First-principles data

| crystal | space group | theory | unit cell volume [Å³] | number of formula units Z | volume per atom [Å³] |
|---|---|---|---|---|---|
| CuFeMo₂O₈ | C2/c, monoclinic | HSE06 hybrid DFT | 689.3 | 4 | 14.36 |